{"formula": "AgAlCuF6", "sg": "P-31c", "xc": "r²SCAN", "net magnetic moment μ [μ_B/atom]": 0.00}
{"formula": "MnTi2(PO4)3", "sg": "R-3c", "xc": "r²SCAN+U", "net magnetic moment μ [μ_B/atom]": 0.22}